r²SCAN+rVV10 predicts that orthorhombic Sr8As2P3 [Cmmm] has an average Bader volume per Sr atom of 22.1 Å^3, an average Bader volume per As atom of 54.2 Å^3 and an average Bader volume per P atom of 41.6 Å^3.
r²SCAN predicts that Ta4Pd2N [Fd-3m] has a Ta 5d PDOS per atom integrated over occupied states of 3.8, an occupied Ta 5d band centre relative to EF of -2.60 eV, a Pd 4d PDOS per atom integrated over occupied states of 9.1, an occupied Pd 4d band centre relative to EF of -4.28 eV, a N 2p PDOS per atom integrated over occupied states of 4.1 and an occupied N 2p band centre relative to EF of -6.27 eV.
GW (G₀W₀@r²SCAN) gives trigonal BiRhTeO6 [P-31c] a Z(VBM) of 0.74 and a CBM quasiparticle weight Z of 0.79.
r²SCAN+U gives orthorhombic TlAcFe2O6 [Imm2] an energy above the convex hull of 45 meV atom⁻¹, a mass density of 8.70 g cm⁻³ and a heat of formation with spin-orbit effects included of -2.011 eV atom⁻¹.
HSE06 with spin–orbit coupling gives electrons in Pb7SnTe8 [Fm-3m] a max. power factor/τ (T = 300 K) of 5.7 ×10¹⁰ W/(m K² s), a max. power factor/τ (T = 600 K) of 23 ×10¹⁰ W/(m K² s) and a max. power factor/τ (T = 900 K) of 53 ×10¹⁰ W/(m K² s).
r²SCAN+rVV10 shifted to the HSE06 gap gives monoclinic LaGaTe2 [P21/m] a calculated absorption edge offset above Eg of 0.05 eV, an absorption threshold for vertical transitions at α = 10 μm⁻¹ of 1.89 eV, a 589 nm absorption coefficient due to k-conserving transitions of 15 per μm and an ideal solar conversion efficiency of a 0.5 micron thick PV cell without phonon-assisted absorption of 29.4 %.
r²SCAN gives Cu6ZnAl5 [Immm] an ωp of 6.48 eV, an RMS Fermi velocity of 9.84 ×10⁵ m/s, a λ × ρ0 of 12.7 ×10⁻¹⁶ Ω m², a minimum plasma frequency of 6.17 eV, a maximum plasma energy ħω_p of 6.96 eV and a resistivity × MFP along the best axis of 11.4 ×10⁻¹⁶ Ω m².
r²SCAN+U gives tetragonal CoMn2O4 [P41] an electron mass m* in the basal (ab) plane of 1.7 m0 and an effective electron mass in the c direction of 2.9 m0.
MPB, on r²SCAN with the gap of HSE06 gives hexagonal Ba3SrTa2O9 [P63/mmc] a minimum center-to-center spacing of two waveguides at a wavelength of 633 nm of 1214 nm.
r²SCAN predicts that monoclinic SrTiGe2O7 [C2] has a stiffness coefficient c46 of 11.3 GPa.
rSCAN gives the (11-20) face of trigonal NaRhS2 [P-3m1] (5.4 Å film) an electron work function of 4.7 eV.
r²SCAN+rVV10 gives BaAgSb(10-10)/Mg3NF3(100) a separation work of 0.556 J/m², a smallest cross-interface atomic separation of 2.31 Å and an interface dipole Δ of 0.569 eV.
r²SCAN+U predicts that monoclinic V2OF4 [C2/c] has a Pugh's ductility index (B/G) of 1.96, a longitudinal sound velocity vL of 6.07 km s⁻¹, a vt of 3.34 km s⁻¹, an average speed of sound of 3.73 km s⁻¹, a θ_Debye of 489 K and a lower limit of lattice thermal conductivity of 1.4 W/mK.
r²SCAN+rVV10 gives orthorhombic CsGdCdTe3 [Cmcm] a phonon cut-off frequency ν_max of 170 cm-1, a maximum longitudinal phonon frequency at the Gamma point of 170 cm-1, a phonon band centre of 88 cm-1, a Debye temperature θD from the average phonon frequency of 170 K, a largest gap in the vibrational density of states (VDOS) of 0 cm-1 and a zero-point energy of 16.4 meV atom⁻¹.
r²SCAN+rVV10 gives InAlTe3 [Cc] a centroid of the In-projected phonon DOS of 114 cm-1, a centroid of the Al-projected phonon DOS of 276 cm-1 and a centroid of the Te-projected phonon DOS of 99 cm-1.
r²SCAN+rVV10 with HSE06 band edges gives Mg on In's site in In2Se2S [C2/m] (site 4i at 0.34 0 -0.0) (remark: further charges may be stable; The perfect crystal gains by a distortion that a defect or a carrier set off in another calculation, so it is probably unstable at 0 K, and these numbers are for the undistorted form) a ZPL position for electron capture by a center of charge 0 of 1.49 eV, a structural relaxation energy after a defect of charge 0 captures an electron of 0.42 eV, a mean phonon energy ħω for electron capture at q = 0 of 22 meV, a Huang–Rhys factor (lower bound) for electron capture in the 0 charge state of 18.9, a classical energy barrier to non-radiative electron capture by the defect in charge state 0 of 0.67 eV and a PL peak position for radiative electron capture by the 0 charge state of 1.06 eV.